Calculated properties

formula & symmetry & method & largest atomic moment [μB] & magnetisation [T] & size of the spin polarisation at Fermi level [%] & lead of parallel spins over the best other order [meV per magnetic atom] \\
\hline
CoNi3Pt4 & P4/mmm & DFT (r2SCAN) & 2.22 & 0.71 & 66 & 25 \\